Calculated properties

[r²SCAN] Mn4MoTi3 (space group P4/mmm): cohesive energy = 4.14 eV/atom, states at Fermi level = 0.49 per eV per atom, unenhanced Sommerfeld coefficient = 9.20 mJ/(mol K²), density = 7.17 g/cm³
[r²SCAN] Ti4Mn3Ga (space group P4/mmm): cohesive energy = 4.16 eV/atom, states at Fermi level = 0.49 per eV per atom, unenhanced Sommerfeld coefficient = 9.36 mJ/(mol K²), density = 6.27 g/cm³
[r²SCAN] In3Zn (space group Pnma): cohesive energy = 2.13 eV/atom, states at Fermi level = 0.42 per eV per atom, unenhanced Sommerfeld coefficient = 3.96 mJ/(mol K²), density = 7.21 g/cm³
[r²SCAN] PbRa2SbO6 (space group Fm-3m): cohesive energy = 4.64 eV/atom, states at Fermi level = 0.11 per eV per atom, unenhanced Sommerfeld coefficient = 2.5 mJ/(mol K²), density = 9.10 g/cm³, formation energy with spin-orbit coupling = -2.074 eV/atom
[r²SCAN] In5Sn (space group R32): cohesive energy = 2.49 eV/atom, states at Fermi level = 0.47 per eV per atom, unenhanced Sommerfeld coefficient = 6.66 mJ/(mol K²), density = 7.20 g/cm³, formation energy with spin-orbit coupling = 0.053 eV/atom
[r²SCAN] ordered Ta0.25Nb0.75Mn (space group P4/mmm): cohesive energy = 5.04 eV/atom, states at Fermi level = 0.29 per eV per atom, unenhanced Sommerfeld coefficient = 1.36 mJ/(mol K²), density = 9.95 g/cm³, formation energy with spin-orbit coupling = -0.021 eV/atom
[r²SCAN] IrCo8 (space group I4/mmm): cohesive energy = 4.98 eV/atom, states at Fermi level = 0.71 per eV per atom, unenhanced Sommerfeld coefficient = 15.12 mJ/(mol K²), density = 10.77 g/cm³, formation energy with spin-orbit coupling = 0.013 eV/atom
[r²SCAN] BiSn2In6 (space group C2/c): cohesive energy = 2.53 eV/atom, states at Fermi level = 0.44 per eV per atom, unenhanced Sommerfeld coefficient = 9.45 mJ/(mol K²), density = 7.45 g/cm³, formation energy with spin-orbit coupling = 0.047 eV/atom
[r²SCAN] In5Mg (space group P-6m2): cohesive energy = 2.29 eV/atom, states at Fermi level = 0.44 per eV per atom, unenhanced Sommerfeld coefficient = 6.18 mJ/(mol K²), density = 6.50 g/cm³
[r²SCAN] Ga2In5 (space group P4/mbm): cohesive energy = 2.46 eV/atom, states at Fermi level = 0.43 per eV per atom, unenhanced Sommerfeld coefficient = 7.07 mJ/(mol K²), density = 6.89 g/cm³
[r²SCAN] Hf3V2Al6 (space group Pmmn): cohesive energy = 4.94 eV/atom, states at Fermi level = 0.47 per eV per atom, unenhanced Sommerfeld coefficient = 12.3 mJ/(mol K²), density = 7.02 g/cm³, formation energy with spin-orbit coupling = -0.401 eV/atom
[r²SCAN] Rh4Sr2GeAs3 (space group P-4m2): cohesive energy = 4.61 eV/atom, states at Fermi level = 0.49 per eV per atom, unenhanced Sommerfeld coefficient = 11.5 mJ/(mol K²), density = 7.88 g/cm³